| Compound | Space group | System | Functional | Remark | Result |
|---|---|---|---|---|---|
| RaFeRuO₆ | P312, No. 149 | - | r²SCAN+U shifted to the HSE06 gap | - | static refractive index n(0) 2.54; ε_∞ 6.43; n(589 nm) 2.94; long-wavelength refractive-index anisotropy 0.319; birefringence (λ = 589 nm) 0.580; optical absorption edge at 1 μm⁻¹ (direct transitions only) 1.92 eV |
| Zr₂Pt₂GaSb | I4̄2d, No. 122 | substitutional oxygen impurity at the antimony site (OSb) | HSE06 | - | double acceptor level (2-/1-) above E_v 1.01 eV; double acceptor level (2-/1-) below E_c 0.39 eV; triple acceptor level (3-/2-) above E_v 1.15 eV; triple acceptor level (3-/2-) below E_c 0.25 eV |
| TiVO4 | P21/m | (010) surface, 9.2 Å film | r2SCAN | - | VBM depth below vacuum 5.31 eV |
| Pb₂SeI₂ | R3̄m, No. 166 | - | r²SCAN+rVV10 | - | energy above the convex hull 8 meV/atom; cohesive energy of the solid 3.06 eV/atom; mass per unit volume 6.80 g/cm³; formation energy with SOC -0.604 eV/atom |
| FrVOCl₄ | C2, No. 5 | - | r²SCAN+U+rVV10 | - | electron effective mass 6.00 m_0 |
| CaBiS₂Br | C2/m, No. 12 | ε_biax = +2% in the (010) plane | r2SCAN | - | wavenumber of the lowest-lying optical phonon at the Brillouin zone centre (negative if imaginary) 31.29 cm-1; average high-frequency dielectric constant 5.416; orientationally averaged refractive index in the long-wavelength limit 2.327 |
| CrNi₂Ir | P4/mmm, No. 123 | - | r2SCAN | - | maximum local magnetic moment 2.44 Bohr magnetons; saturation magnetic polarisation J_s 0.37 T; magnitude of the spin polarisation P at the Fermi energy 68 %; energy of the lowest non-ferromagnetic order relative to the ferromagnetic state 90 meV per magnetic atom |
| MgTi₅O₁₀ | P2₁/m, No. 11 | (101) surface plane, outermost layer 4 O, subsurface MgTiO₂ | r2SCAN | - | surface formation energy 0.89 J/m² |
| Ba3Ti2TaO9 | P-3m1 | - | r²SCAN+U | - | average Bader volume per Ba atom 20.7 Å3; average Bader volume per Ti atom 7.4 Å3; average Bader volume per Ta atom 9.0 Å3; average Bader volume per O atom 12.5 Å3 |
| monoclinic strontium metaniobate | - | substitutional manganese impurity at the niobium site (MnNb), on the 4e position, fractional coordinates 0.01, 0.53, 0.14 | r²SCAN with HSE06 band edges | - | zero-phonon transition energy for electron capture by the q = 0 defect 3.16 eV; relaxation energy for electron capture in charge state 0 0.99 eV; mean phonon energy of the q → q − 1 electron-capture transition with q = 0 68 meV; Huang–Rhys factor (lower bound) for electron capture in the 0 charge state 14.6; classical ΔE_b for nonradiative electron capture at charge 0 1.19 eV; peak emission energy E_em for electron capture at charge 0 (if radiative) 2.17 eV |
| MgTiCl₆ | R3̄, No. 148 | - | PBEsol | - | computed E_gap 1.84 eV |
| SrPd2GeP | I4mm | Cd substituting for Pd, 1 in 10 | PBEsol | - | near-Fermi-level density of states (DOS, window half-width ≈ 0.4 eV) 0.416 states/eV per atom |
| C₆H₄CuN₅ | P1̄, No. 2 | - | r²SCAN+rVV10 | - | electron effective mass 7.90 m_0 |
| AgCu₂I₄ | P4̄2m, No. 111 | ε_biax = -2.4% in the (001) plane | GFN1-xTB (tight binding) | - | atomic volume 32.6 Å³ per atom |
| TlAgAcCl₅ | C2/c, No. 15 | - | r²SCAN+rVV10 | - | energy above the convex hull 142 meV/atom; cohesive energy of the solid 3.82 eV/atom; mass per unit volume 4.79 g/cm³; formation energy with SOC -1.802 eV/atom |
| Heusler Ru₂TiSn | Fm3̄m, No. 225 | substitutional gallium impurity at the tin site (GaSn), at the allowed chemical potentials that minimize its formation energy | r²SCAN with HSE06 band edges | Its formation energy is below zero at every Fermi level, so either the crystal takes up this defect in bulk, or a competing phase that would limit it isn't listed | defect formation energy at mid-gap -0.87 eV |
| Cs₂KAt₃ | P3̄m1, No. 164 | - | r²SCAN+SOC | - | electron effective mass 0.29 m_0 |
| Mg₂RhTe | Cmcm, No. 63 | - | r2SCAN | - | ε_2^inter(0.5 eV) 13; ε_2^inter(0.75 eV) 5.8; ε_2^inter(1 eV) 4.9; ε_2^inter(1.25 eV) 3.7; ε_2^inter(1.5 eV) 4.6; ε_2^inter(2 eV) 9.1 |
| Lu₆C₂O₂N | C2/m, No. 12 | - | r2SCAN | - | bulk modulus K 136 GPa |
| Pb₂OF₂ | P4₂/nmc, No. 137 | - | r2SCAN | - | maximum polar LO phonon wavenumber 494 cm-1 |
| BaBr₂·2H₂O | C2/c, No. 15 | - | HSE06 | - | computed direct band gap 5.72 eV; computed electronic band gap E_g with SOC included 5.55 eV; computed min. direct gap (incl. SOC) 5.55 eV |
| cobalt tellurite | Pnma, No. 62 | - | r²SCAN+U and HSE06 | - | static dielectric constant κ 16.2 |
| PrGeSi | Imma, No. 74 | - | r2SCAN | - | mean Bader effective charge Q_B of Pr 1.48 e; mean Bader effective charge Q_B of Ge -0.77 e; mean Bader effective charge Q_B of Si -0.71 e |
| Nb3V8Sb | P3m1 | - | r2SCAN | - | Sb 5p orbital occupancy per atom 3.6; mean energy of the filled antimony 5p states measured from the Fermi level -4.51 eV |